We ran r²SCAN on LaNiAl (P21/c) and found that its mean atoms-in-molecules (AIM) charge on La is 1.26 e, its mean atoms-in-molecules (AIM) charge on Ni is -2.01 e and its mean atoms-in-molecules (AIM) charge on Al is 0.75 e.
When C13H11N7O3 (P2/c) is calculated with r2SCAN+rVV10, the ΔE_hull is 212 meV atom⁻¹, the cohesive energy is 5.12 eV/atom and the theoretical density is 1.56 g/cm^3.
We ran r2SCAN+rVV10 on orthorhombic PtSi (101)/cubic LaAlO3 (110) (remark: this method failed a lab check: work of separation) and found that its work of separation is 1.32 J/m2.
We ran r²SCAN on P_Bi in Ba2BiSbO6 (R-3) (1/4 substitution) and found that its a-axis length is 6.042 Å, its c-axis lattice parameter is 14.84 Å, its avg. dopant–NN distance (6 neighbors) is 2.263 Å and its relative change in volume per atom is -0.499 %.
When cubic Mo3Si (111)/hexagonal Mg (0001) is calculated with r2SCAN+rVV10, the work of separation is 2.60 J/m2, the shortest nearest-neighbour distance across the interface is 2.72 Å and the contact potential across the interface is 0.208 eV.
We ran r2SCAN+rVV10 on Tl3In2Br6 (C2/m) and found that its principal EFG component Vzz at the In site is -8.88 ×10²¹ V/m², its (Vxx − Vyy)/Vzz at the In site is 0.28, its absolute value of the nuclear quadrupole coupling constant of indium is 166 MHz and its highest In NQR frequency is 27.4 MHz.
We ran vdW-DF-cx on cubic CsPbCl3 (Pm-3m) and found that its formation enthalpy is -1.65 eV/atom.
When La5Si3 (I4/mcm) is calculated with r²SCAN, the formation enthalpy is -0.64 eV/atom.
When CuPtPS2 (Cmc2_1) is calculated with HSE06, the calculated bandgap energy is 0.71 eV.
We ran r²SCAN on La2PdIn8 (P4/mmm) and found that its 5s-projected electron count per In site in the occupied bands is 1.1, its DOS-weighted average of E − EF over occupied In 5s states is -5.39 eV, its 5p-projected electron count per In site in the occupied bands is 1.8 and its DOS-weighted average of E − EF over occupied In 5p states is -2.82 eV.
We ran r²SCAN on LiAl5S8 (F-43m) and found that its calculated bandgap energy is 2.64 eV.
We ran r2SCAN+rVV10 on Rb6I3Br2Cl (C2/m) and found that its V/N is 43.3 Å3/atom.
When a Mo3Co3Al2(10-10) slab (R32) (film 10.0 angstroms in thickness) is calculated with r²SCAN, the mean distance to the closest neighbouring atom is 2.407 Å, the extent of the slab's atomic coordinates along the surface normal is 8.447 Å and the minimum distance between any two atoms is 2.283 Å.
We ran HSE06 on Ta3P6TeO24 (R3) and found that its magnitude of the largest Ta magnetic moment within atomic spheres is 0.40 μ_B.
When a V4MoSb4(210) slab (I4/m) (terminated by VSb (out of V4MoSb2) over Sb, V3MoSb (out of V4MoSb2) and Sb) is calculated with r²SCAN, the half the trace of the surface stress tensor (tensile positive) is 0.3 N/m.
We ran r²SCAN on CsTa3O6(SeO3)2 (P-3m1) and found that its vibrational frequency with the highest IR intensity is 609 1/cm, its absolute infrared intensity of the most intense band is 13169 km/mol, its combined IR intensity of all vibrational modes is 25687 km/mol and its max. polar LO freq. is 985 1/cm.
We ran r²SCAN on IrZnGa4 (I4/mcm) and found that its bare Drude plasma energy is 4.72 eV, its lowest-energy plasmon is 14.91 eV, its plasmonic quality factor −ε1/ε2 at 633 nm is 0.25, its solar absorptance at zero transmittance is 39 %, its T_lum (film thickness 10 nm) is 33 % and its energy width ΔE of the hyperbolic window is 0.00 eV.
We ran HSE06 on alpha-Co (P6_3/mmc) (uniaxial [1-100] strain of +2%) (remark: doubtful: it relaxed to a cell whose proportions differ from the given one's by over 8%) and found that its softest optical mode frequency at q = 0 (negative if unstable) is 60.10 1/cm.
We ran r²SCAN on Eu2ZnGa (Fm-3m) and found that its mean Bader atomic volume of europium is 22.1 Å³, its mean Bader atomic volume of zinc is 27.6 Å³ and its mean Bader atomic volume of gallium is 31.9 Å³.
When holes in NaHF2 (I4/mcm) is calculated with r2SCAN + SOC, the (S²σ/τ)_max at T = 300 K is 41 ×10¹⁰ W/(m K² s), the (S²σ/τ)_max at T = 600 K is 69 ×10¹⁰ W/(m K² s) and the (S²σ/τ)_max at T = 900 K is 79 ×10¹⁰ W/(m K² s).
We ran r²SCAN on BaCa2Au2 (Cmc21) and found that its DOS(EF) is 0.64 per eV per atom.
When MgNi7P2 (I4/mmm) is calculated with r²SCAN, the energy width ΔE of the hyperbolic window is 0.00 eV and the mean imaginary dielectric constant ε₂ due to interband transitions at wavelengths of 800 to 2500 nm is 39.
We ran r²SCAN on Cr2Co3H6 (C2/m) and found that its formation enthalpy is 0.11 eV/atom.
When C14 ScFe2 is calculated with r²SCAN (remark: metallic, and in good metals electrons carry most of the heat), the B/G is 2.06, the longitudinal wave speed cL is 5.58 km s⁻¹, the transverse sound velocity is 3.03 km s⁻¹, the mean sound velocity vm is 3.38 km s⁻¹, the ΘD is 412 K and the minimum lattice contribution to the thermal conductivity is 1.1 W m-1 K-1.
When a CdSiAsP(110) slab (I2_12_12_1) (terminated by As over CdSi, from the bulk band edges) is calculated with HSE06, the surface electron affinity (EA) is 3.70 eV.
We ran PBEsol on Hf3Co2Ni2Si5 (Pmm2) and found that its V/N is 15.0 Å3/atom.
When FeSn2F6 (P-1) is calculated with r2SCAN+U+rVV10 and HSE06, the vibrational frequency with the highest IR intensity is 84 1/cm, the absolute infrared intensity of the most intense band is 583 km/mol, the combined IR intensity of all vibrational modes is 2861 km/mol and the max. polar LO freq. is 464 1/cm.
When NbAu4Zn (P4/mmm) is calculated with r²SCAN, the absolute value of the nuclear quadrupole coupling constant of zinc is 2.11 MHz and the highest Zn NQR frequency is 0.633 MHz.
We ran r²SCAN on Zr4C2BiSb (P-6m2) and found that its DOS-weighted average of E − EF over occupied Bi 6p states is -3.43 eV, its 5s-projected electron count per Sb site in the occupied bands is 1.6, its DOS-weighted average of E − EF over occupied Sb 5s states is -9.84 eV, its 5p-projected electron count per Sb site in the occupied bands is 3.6 and its DOS-weighted average of E − EF over occupied Sb 5p states is -3.24 eV.
We ran r²SCAN on Hf3Ni4Bi2Sb2 (I-42m) and found that its ΔE_hull is 0.0 meV atom⁻¹, its cohesive energy is 4.83 eV/atom, its theoretical density is 10.56 g/cm^3 and its E_form (SOC) is -0.503 eV/atom.
We ran r²SCAN on Ti3CuC (Cmcm) and found that its ε″ (interband, 0.5 eV) is 59, its ε″ (interband, 0.75 eV) is 43, its ε″ (interband, 1 eV) is 40, its ε″ (interband, 1.25 eV) is 35, its ε″ (interband, 1.5 eV) is 26 and its ε″ (interband, 2 eV) is 13.
When epsilon-Ti2N (P42/mnm) is calculated with r²SCAN, the bulk modulus is 217 GPa.